Ge0.35Te0.33Sb0.32 glass by r²SCAN+rVV10 (remark: a learned potential made the glass) → density 5.733 g/cm³, Young's modulus 31.761 GPa, mean coordination 3.123, mean bond length 2.733 Å, formation energy 0.092 eV/atom
Au (111) on a LaScO3 (100) (orthorhombic perovskite structure) substrate by r²SCAN+rVV10 with HSE06 band edges → electron barrier 3.10 eV
ε-nickel nitride, at a temperature of 300 K by r2SCAN → cubic forces at classical thermal displacements percent of harmonic 23, four phonon percent of heat carrying phonons scattering 13, tunnelling percent of conductivity 3
Ba2Pt3 [C2/c], neutral Pt interstitial, 30-atom cell by r²SCAN+SOC → density of states within about 0.4 eV of the Fermi level 0.339 states/eV per atom
magnesium zirconium carbide (Mg6Zr2C) [P-3m1], (0001) face by r2SCAN → surface energy 0.70 J/m2
PrSc3(BO3)4 [C2/c], at 300 K by r2SCAN → lattice thermal conductivity within one 100 nm grain (a) 2.8 W/(m K), lattice thermal conductivity within one 100 nm grain (b) 3.3 W/(m K), lattice thermal conductivity within one 100 nm grain (c) 2.2 W/(m K)
C14H8S2 [P21/c], under an applied pressure of 4 GPa by MGGAC → calculated smallest direct gap 2.574 eV
Mg6PdAu [I4/mmm] by r2SCAN → bulk modulus 56 GPa
In2Sn intermetallic [C2/m], (40-1) face by r²SCAN+rVV10 (remark: perhaps lowered by a distortion) → surface energy 0.52 J/m2
Rh2VSn intermetallic [I4/mmm] by r2SCAN → states at the Fermi level per eV per atom of its element (Rh 4d) 0.17, states at the Fermi level per eV per atom of its element (V 3d) 0.98, states at the Fermi level per eV per atom of its element (Sn 5s) 0.016, states at the Fermi level per eV per atom of its element (Sn 5p) 0.075
CaAg2Ga5 intermetallic [Immm] by r2SCAN → colour CIELAB (L*) 88, colour CIELAB (a*) 0.00, colour CIELAB (b*) 1, colour CIELAB (C*) 1
RbYbP4O12 [P21/c] by HSE06 → calculated least direct gap 5.02 eV
CrN2Se2 [C2/m] by r²SCAN+rVV10 → formation energy -0.38 eV/atom
Sc5LuSe4S4 [P-1] by PBEsol → volume 20.8 Å³/atom
silver nickelate [C2/c] by MS-PBEl → net magnetic moment 0.25 μB/atom
hafnia [Pbcn], (001) face, 10.4 Å slab by PBEsol → surface ionization energy 6.64 eV
titanium indium nitride (Ti3InN) [C2/m] by OFR2 → density of states within about 0.2 eV of the Fermi level 0.653 states/eV per atom
Sr3PdSn3Bi2 intermetallic [P-62m] by r²SCAN+rVV10 → field gradient Vzz (Sr) 0.30 ×10²¹ V/m², field gradient's asymmetry (Sr) 0.78, quadrupole coupling size (Sr) 2.22 MHz, highest NQR line (Sr) 0.351 MHz, field gradient Vzz (Sn) -15.0 ×10²¹ V/m², field gradient's asymmetry (Sn) 0.61
ZnCoSr2O2Se2 [P3m1], uniaxial strain ε = -1% along [11-20] by BLYP (remark: not the ground state) → net magnetic moment 0.38 μB/atom
Pt2Ge3 (100) (Pnma)/CrSi2 (10-10) (P6222) junction by r²SCAN+rVV10 → shortest distance across 2.32 Å
C6H6N2OS2 [P21] by r²SCAN+D3(BJ) → formation energy -0.11 eV/atom
TiV4W [F-43m], -1% biaxial strain in the (001) plane by PBEsol → calculated band gap 0.00 eV
C12H15ClN4O3 [P-1] by r²SCAN+rVV10 shifted to the HSE06 gap → refractive index at long wavelengths 1.92, electronic permittivity 3.69, refractive index at 589 nm 2.12, birefringence at long wavelengths 0.753, birefringence at 589 nm 1.114, onset of direct absorption at 1 per μm 2.65 eV
Hf5GaSn3 intermetallic [P63/mcm] by r2SCAN → calculated band gap with spin-orbit coupling 0.00 eV
AgLaOSe [P4/nmm] by r2SCAN → mean electron effective mass 0.32 m_e
FeH10P4O16 [P-1] by r²SCAN+U+rVV10 → mean spins with what they induce (Fe) 4 μB
K3YB2O6 [Pnnm], holes by HSE06+SOC → Seebeck coefficient at 900 K (doping 1e+18 per cm³) 741 μV/K, Seebeck coefficient at 900 K (doping 1e+19 per cm³) 543 μV/K, Seebeck coefficient at 900 K (doping 1e+20 per cm³) 346 μV/K, Seebeck coefficient at 900 K (doping 1e+21 per cm³) 155 μV/K
Sr3Ag2In3 intermetallic [Cmcm] by r2SCAN → unscreened plasma energy of free electrons 2.92 eV, least unscreened plasma energy over polarisations 2.18 eV, lowest plasmon 10.32 eV, plasmonic quality −ε1/ε2 at 633 nm 0.58, sunlight absorbed by an opaque piece 38 %, daylight through a 10 nm film 36 %
Y6Ir5Au intermetallic [Immm] by r2SCAN → nearest neighbours (Y–Ir) 2.94 Å, nearest neighbours (Y–Au) 3.00 Å
ScGeSe [P4/nmm] by r²SCAN+rVV10 → net magnetic moment 0.00 μB/atom
beta-magnesium molybdate by r²SCAN, under hydrostatic pressure → bulk modulus under hydrostatic pressure 92 GPa
CaMg6In6 [Immm] by r2SCAN → unscreened plasma energy of free electrons 4.88 eV, least unscreened plasma energy over polarisations 4.15 eV, lowest plasmon 11.28 eV, plasmonic quality −ε1/ε2 at 633 nm 0.78, sunlight absorbed by an opaque piece 23 %, daylight through a 10 nm film 14 %